Ca<sub>2</sub>BN<sub>2</sub>F (space group Pnma, no. 62) was studied in r²SCAN, where its net magnetic moment equals 0.00 μB per atom.
roubaultite (Cu<sub>2</sub>U<sub>3</sub>O<sub>8</sub>(CO<sub>3</sub>)<sub>2</sub>(OH)<sub>2</sub>·4H<sub>2</sub>O) was studied in r2SCAN+rVV10, where its net magnetic moment equals 0.05 μB per atom.
Within r2SCANh, SrMg<sub>24</sub>Zn<sub>7</sub>S<sub>32</sub> (space group P-43m, no. 215) is found to have a net magnetic moment of 0.00 μB per atom.
Within r²SCAN, cubic AuLa4Te3 (space group Pm-3m) (remark: the magnetic order is undecided) is found to have a net magnetic moment of 0.17 μB per atom.
URuSn<sub>5</sub> (space group P4/mmm, no. 123) was studied in PBEsol+SOC, where its net magnetic moment equals 0.26 μB per atom.
Within r²SCAN, La<sub>3</sub>Bi (space group Pm-3m, no. 221) is found to have a net magnetic moment of 0.00 μB per atom.
Fe<sub>2</sub>Zn<sub>11</sub> (space group I-43m, no. 217) was studied in r²SCAN, where its net magnetic moment equals 0.28 μB per atom.
tetragonal FePt6Zr (space group P4/mmm) was studied in r²SCAN, where its net magnetic moment equals 0.00 μB per atom.
V<sub>2</sub>Rh<sub>3</sub>Ge (space group Cmmm, no. 65) was studied in r²SCAN, where its net magnetic moment equals 0.13 μB per atom.
Sm3Ni3Sb4 (space group I-43d) was studied in r²SCAN (remark: 4f moments left out), where its net magnetic moment equals 0.00 μB per atom.
Within r2SCAN+rVV10, K<sub>2</sub>MnI<sub>5</sub>(100) surface (space group I4mm, no. 107) (4.2 Å film) is found to have a net magnetic moment of 0.50 μB per atom.
VMoO<sub>5</sub> (space group Cm, no. 8) was studied in r2SCAN+U+rVV10, where its net magnetic moment equals 0.14 μB per atom.
BaRuPtO<sub>6</sub>(11-20) surface (space group P312, no. 149) (10.5 Å film) was studied in r2SCAN+rVV10, where its net magnetic moment equals 0.11 μB per atom.
Within r²SCAN, CrCoIr<sub>6</sub> (space group P-6m2, no. 187) is found to have a net magnetic moment of 0.30 μB per atom.
LaMn<sub>4</sub>B<sub>4</sub> (space group P2/c, no. 13) was studied in r²SCAN, where its net magnetic moment equals 0.00 μB per atom.
Within r²SCAN, Ra<sub>2</sub>GdNbO<sub>6</sub> (space group Fm-3m, no. 225) is found to have a net magnetic moment of 0.70 μB per atom.